DFT results

NbRhPt₄ (Cmmm) | r2SCAN | logarithmic volume derivative of the magnetic moment 10.1 | bulk modulus B 261 GPa
La₃ZnGe₃ (Imm2) | r2SCAN | logarithmic volume derivative of the magnetic moment -0.45 | bulk modulus B 68.2 GPa